Computed values

formula	theory	smallest cross-interface atomic separation [Å]	interfacial dipole shift [eV]
WP2(010) (Cmc2_1)/Zr3N4(101) (Pnma)	r²SCAN+rVV10	2.07	0.93